First-principles data

Task: estimate the LDA result for Ca₃GeS₄ (Pmm2).
Answer: volume of the unit cell 170.8 Å³, number of atoms in the cell 8 and volume per atom 21.35 Å³

Task: estimate the r2SCAN result for Pd₄PtBi₂ (C2/m).
Answer: volume of the unit cell 508.5 Å³ and number of atoms in the cell 28

Q: What does r2SCAN give for Lu₂FeCoC₂ (P4₂/mcm)?
A: The volume of the unit cell is 174.1 Å³, the number of formula units Z is 2 and the volume per atom is 14.51 Å³.

Task: estimate the HSE03 result for V8NiPd (Cmmm).
Answer: volume of the unit cell (20 atoms) 260.2 Å³

Task: estimate the CHGNet 0.3.0 (machine-learned potential) result for body-centered cubic titanium.
Answer: volume of the unit cell (2 atoms) 34.97 Å³

Q: What does r2SCAN give for LaY₂PS₂ (P1)?
A: The volume of the unit cell (12 atoms) is 279.1 Å³ and the volume per atom is 23.26 Å³.

Task: estimate the vdW-DF result for SnSiP₂ (I4̄2d).
Answer: volume of the unit cell 383.6 Å³, number of formula units Z 4 and volume per atom 23.98 Å³

Q: What does r2SCANh give for orthorhombic praseodymium gallate?
A: The volume of the unit cell (Z = 4) is 232.0 Å³ and the volume per atom is 11.60 Å³.

Task: estimate the MACE-MPA-0 (machine-learned potential) result for Ba₂LaTaO₆ (Amm2).
Answer: volume of the unit cell (Z = 2) 369.0 Å³

Q: What does r2SCAN give for MgZn₆Ga₁₂ (R3̄)?
A: The volume of the unit cell (hexagonal axes) is 1015 Å³ and the number of atoms in the cell is 57.

Q: What does PET-OMat-S (machine-learned potential) give for vacancy-ordered double perovskite Cs2SnBr6 (Fm-3m)?
A: The volume of the unit cell (Z = 4) is 1433 Å³.

Task: estimate the r2SCAN result for KTlCu2O2 (Imm2).
Answer: volume of the unit cell (24 atoms) 452.4 Å³ and volume per atom 18.85 Å³

Q: What does PET-OMat-S (machine-learned potential) give for Al₃In₂P₃Sb₂ (Imm2)?
A: The volume of the unit cell is 527.6 Å³ and the number of formula units Z is 2.

Task: estimate the MS0 result for V₃Te (Pm3̄m).
Answer: volume of the unit cell (4 atoms) 59.68 Å³

Q: What does PBEsol give for NbMoPt₆ (P6̄m2)?
A: The volume of the unit cell is 121.6 Å³, the number of formula units Z is 1 and the volume per atom is 15.20 Å³.

Task: estimate the HISS result for AgHg2AlSe2S2 (Cm).
Answer: volume of the unit cell 403.9 Å³ and number of formula units Z 2